Simulation summary

With DFT-r2SCAN, we obtain for Ga2Ir2Y3 (Pbcm) a volume of the conventional unit cell (Z = 4) of 588.8 Å³.
Calculations on triclinic IrTe2 (P-1) with r²SCAN+rVV10 yield a volume of the conventional unit cell (Z = 5) of 365.1 Å³.